r²SCAN run on calcium scandium oxide CaSc2O4 (Pnma) finished: thermal expansion at 300 K (a) = 12.9 ppm/K, thermal expansion at 300 K (b) = 8.9 ppm/K, thermal expansion at 300 K (c) = 8.4 ppm/K
r²SCAN run on ε-Ag3Sn (Pmmn) finished: thermal expansion at 300 K (a) = 19.5 ppm/K, thermal expansion at 300 K (b) = 30.0 ppm/K, thermal expansion at 300 K (c) = 23.0 ppm/K [observed: linear thermal expansion coefficient = 21 10⁻⁶/K (298 to 333 K), linear thermal expansion coefficient = 22.2 10⁻⁶/K (289 to 509 K)]